Q: What does r²SCAN+rVV10 give for copper niobium selenide (110) grown on silver hexafluoroantimonate (110)?
A: The work of separation is 0.31 J m⁻², the shortest distance across the interface is 2.00 Å and the dipole-induced potential shift at the interface is -0.85 eV.